Calculated properties

At the r²SCAN+rVV10 level, RbMn2CuSb2 (space group I4/mmm) shows a largest local moment of 4.19 μ_B, a net magnetization of 0.00 T and an energy by which FM order is favored over the best competing order of -308 meV per magnetic atom.
At the DFT-r2SCAN level, the yttrium cobalt indium silicide Y6CoInSi (space group Immm, orthorhombic) shows a largest local moment of 0.92 μ_B, a net magnetization of 0.00 T, a magnitude of the spin polarization at the Fermi level of 0.0 % and an energy by which FM order is favored over the best competing order of -8 meV per magnetic atom.